compound; space group; system; method; remark; result
CsSi2BO6; I41/acd; -; r²SCAN shifted to the HSE06 gap; -; "RI (long-wavelength limit) 1.58; optical dielectric constant 2.51; refractive index n (λ = 589 nm) 1.59; double refraction at long wavelengths 0.010; Δn(589 nm) 0.010; νd 84"
Co3Cu2H3; I4/mmm; -; r²SCAN; -; "rigidity modulus 75 GPa; tensile modulus 194 GPa"
cubic Si(110) with a cubic AlP(110) overlayer; -; -; HSE; this method missed its lab check; Ec(AlP) - Ec(Si) 0.03 eV
In3CrO6; R-3; at 600 kelvin; r²SCAN+U; -; "cubic force at classical thermal amplitudes (% of harmonic) 21; 4ph percentage of the scattering rate of heat-carrying modes 6; percent of lattice heat conduction due to interband phonon tunneling 9"
VTeI; P2_1/m; -; r²SCAN with spin–orbit coupling; -; μ_orb of Te (spins ∥ [1 0 0.23]) 0.010 μB
Be3(PO4)2; C2/c; -; r²SCAN shifted to the HSE06 gap; -; "n(589 nm) nearly ⊥ bc 1.60; index of refraction for b-polarized light (589 nm) 1.61; principal index of refraction at λ = 589 nm with vibration direction 6° from c 1.62"
amorphous Ti81Nb19 oxide; -; -; r²SCAN with HSE06's shift; a learned potential made the glass; "computed Tauc gap energy ET 4.030 eV; n(633 nm) 2.406"
MnGa2Se4; P-42m; -; r²SCAN+rVV10; -; band center ε_4p − E_VBM of occupied Se states -2.78 eV